TiWN2 in Pmm2 was studied in PBE, where its volume of the unit cell equals 39.72 Å³ and its number of atoms in the cell equals 4.